Q: What does optB86b-vdW give for orthorhombic GeAs2 in Pmc21?
A: The net magnetic moment μ is 0.00 μB per atom.

Task: estimate the r²SCAN result for cubic Au2ZnAl in Fm-3m.
Answer: ΔEf -0.26 eV per atom

Q: What does a learned potential, quasi-harmonic to first order, on a structure that the potential relaxed and DFT didn't give for orthorhombic ErGa2 in Imma?
A: The thermal expansion coefficient along the c axis at 300 K from a machine-learned potential is 13.6 ppm/°C.

Task: estimate the r²SCAN+U result for rhombohedral Sr4MnO5 in R3m.
Answer: volume per atom 16.6 Å^3/atom

Q: What does r²SCAN+rVV10 give for a (0001)-oriented hexagonal KAs4O6Cl surface in P6/mmm?
A: The surface ionization potential (semilocal DFT) is 6.61 eV and the CBM depth below vacuum (semi-local functional) is 2.74 eV.

Task: estimate the PBE result for triclinic AgAuF9 in P1.
Answer: site magnetic moment (max.) 0.47 μB, saturation magnetization 0.00 T and energetic preference for ferromagnetism over the lowest-lying alternative ordering 0.0 meV per magnetic atom

Q: What does r²SCAN+rVV10 give for tetragonal BaB2Se4 in I4/m?
A: The ΔEf is -0.82 eV per atom.

Q: What does r²SCAN give for Eu2IrPt in Amm2?
A: The net magnetic moment μ is 3.26 μB per atom.

Q: What does r²SCAN give for orthorhombic Gd2Al in Pnma?
A: The site magnetic moment (max.) is 7.47 μB, the saturation magnetization is 2.19 T, the Fermi-level spin polarization magnitude is 31 % and the energetic preference for ferromagnetism over the lowest-lying alternative ordering is 12 meV per magnetic atom.

Q: What does r²SCAN+rVV10 give for tetragonal K2Ra2V3F12 in I4/mmm?
A: The volume per atom is 14.9 Å^3/atom.

Q: What does r²SCAN give for orthorhombic K3AgGe4 in Pmmn?
A: The crystal density is 3.50 g cm⁻³, the decomposition energy (negative if stable) is -22 meV/atom and the energy of cohesion is 2.86 eV per atom.

Task: estimate the PET-MAD-S 1.6 (machine-learned potential) result for trigonal HfMoC in P3m1.
Answer: c44 33.37 GPa, isotropic Poisson ratio (VRH) 0.351, longitudinal acoustic velocity (polycrystalline average) 5.162 km/s, transverse sound velocity vt of the polycrystalline aggregate 2.474 km/s and Debye temperature (elastic) 344.3 K